{"compound": "cubic MoRu2Al", "space_group": "Fm-3m", "method": "PET-OMat-S (machine-learned potential)", "cell volume [Å³]": 228.0, "number of formula units Z": 4, "volume per atom [Å³]": 14.25}
{"compound": "Zr5N2", "space_group": "C2/c", "method": "r²SCAN+rVV10", "cell volume (28 atoms) [Å³]": 481.9}
{"compound": "monoclinic Sn2SiC", "space_group": "Cm", "method": "DFT (PBEsol)", "cell volume (16 atoms) [Å³]": 326.3}
{"compound": "Ti4PdB6", "space_group": "P-6m2", "method": "r2SCAN meta-GGA", "cell volume [Å³]": 108.9, "number of formula units Z": 1, "volume per atom [Å³]": 9.900}
{"compound": "tetragonal MgNiN", "space_group": "P4/mmm", "method": "vdW-DF3-opt1", "cell volume (3 atoms) [Å³]": 34.20}
{"compound": "triclinic Ca2ZrTiGe2O10", "space_group": "P-1", "method": "r2SCAN meta-GGA", "cell volume [Å³]": 202.2, "number of formula units Z": 1}
{"compound": "tetragonal barium titanate", "space_group": "P4mm", "method": "r2SCAN meta-GGA", "cell volume (Z = 1) [Å³]": 64.74}
{"compound": "L11 PdPt", "method": "r²SCAN+rVV10", "cell volume (hexagonal axes) [Å³]": 89.40, "number of atoms in the cell": 6}